Simulation summary

## Ba3Nb2O2(PO4)4 (P-1), substitutional N on the O site, most favourable growth environment for this defect, position 2i, (x, y, z) = (0.05, 0.19, 0.22)
r²SCAN with HSE06 band edges results
defect formation energy of the +2 charge state for EF at the valence band edge: -0.58 eV
defect formation energy of the +1 charge state for EF at the valence band edge: 0.91 eV
defect formation energy of the 0 charge state for EF at the valence band edge: 2.58 eV
defect formation energy of the -1 charge state for EF at the valence band edge: 4.61 eV

## zinc-blende gallium(III) antimonide (F-43m), substitutional Sn on the Ga site, under the most favorable growth conditions for the defect
r²SCAN+rVV10 with HSE06 band edges results
remark: further charges may be stable
defect formation energy of the +1 charge state for EF at the valence band edge: 0.02 eV
defect formation energy of the 0 charge state for EF at the valence band edge: 0.89 eV
defect formation energy of the -1 charge state for EF at the valence band edge: 2.13 eV

## Au(SeO3)Cl (P-1), substitutional F on the Cl site, Wyckoff 2i, x = 0.27, y = 0.2, z = 0.43, at equilibrium with the decomposition phases
r²SCAN+rVV10 with HSE06 band edges results
defect formation energy of the 0 charge state for EF at the valence band edge: 0.36 eV

## La2CuGaSe5 (Cmc2_1), H interstitial, under the most favorable growth conditions for the defect
r²SCAN+rVV10 with HSE06 band edges results
defect formation energy of the +1 charge state for EF at the valence band edge: 0.66 eV
defect formation energy of the -1 charge state for EF at the valence band edge: 2.97 eV

## TiFeIrAl (F-43m), substitutional C on the Al site, under the most favorable growth conditions for the defect
r²SCAN with HSE06 band edges results
defect formation energy of the +1 charge state for EF at the valence band edge: 5.00 eV
defect formation energy of the 0 charge state for EF at the valence band edge: 5.32 eV

## diamond cubic elemental silicon (Fd-3m), Ti interstitial, under the most favorable growth conditions for the defect
r²SCAN with HSE06 band edges results
remark: further charges may be stable
defect formation energy of the +3 charge state for EF at the valence band edge: 2.37 eV
defect formation energy of the +2 charge state for EF at the valence band edge: 1.97 eV
defect formation energy of the +1 charge state for EF at the valence band edge: 2.18 eV

## pseudowollastonite-type BaGeO3 (C2/c), F on O's site, site 8f at 0.22 0.41 0.39, in the growth that favours it most
r²SCAN with HSE06 band edges results
defect formation energy of the +1 charge state for EF at the valence band edge: -2.22 eV
defect formation energy of the 0 charge state for EF at the valence band edge: 1.62 eV
defect formation energy of the -1 charge state for EF at the valence band edge: 4.95 eV

## BeSnAsP (I2_12_12_1), substitutional O on the P site, under the most favorable growth conditions for the defect
r²SCAN with HSE06 band edges results
remark: further charges may be stable
defect formation energy of the +1 charge state for EF at the valence band edge: 3.45 eV
defect formation energy of the 0 charge state for EF at the valence band edge: 3.63 eV
defect formation energy of the -1 charge state for EF at the valence band edge: 3.75 eV
defect formation energy of the -2 charge state for EF at the valence band edge: 4.96 eV
defect formation energy of the -3 charge state for EF at the valence band edge: 6.46 eV